1. RhMn3Sc2Si4 (space group P-4m2): r2SCAN + SOC magnetocrystalline anisotropy coefficient 0.72 MJ/m³, spin magnetisation 0.11 T
2. Co5Ir (space group P-62m): r2SCAN + SOC magnetocrystalline anisotropy coefficient 4.48 MJ/m³, MAE 0.38 meV per magnetic atom, anisotropy field Ba 6.8 T, dimensionless magnetic hardness (κ) 1.43, theoretical (BH)_max 544 kJ/m³, spin magnetisation 1.65 T
3. FeTi2Hf8Sb5 (space group I422): r2SCAN + SOC magnetocrystalline anisotropy coefficient -1.16 MJ/m³, MAE -2.3 meV per magnetic atom, spin magnetisation 0.07 T
4. MnPd3O6 (space group Cmmm): r2SCAN + SOC magnetocrystalline anisotropy coefficient 0.18 MJ/m³, MAE 0.13 meV per magnetic atom
5. Fe15Mn2La2 (space group R-3m): r2SCAN + SOC magnetocrystalline anisotropy coefficient 0.069 MJ/m³, MAE 0.0071 meV per magnetic atom, spin magnetisation 1.89 T
6. V2TiSe4S2 (space group P3m1): r2SCAN + SOC magnetocrystalline anisotropy coefficient -0.60 MJ/m³, MAE -0.35 meV per magnetic atom, spin magnetisation 0.12 T
7. RuSrSbO6 (space group P312): r2SCAN + SOC magnetocrystalline anisotropy coefficient 1.11 MJ/m³, MAE 0.89 meV per magnetic atom
8. Ir2CoV (space group P4/mmm): r2SCAN + SOC magnetocrystalline anisotropy coefficient 5.46 MJ/m³, MAE 1.8 meV per magnetic atom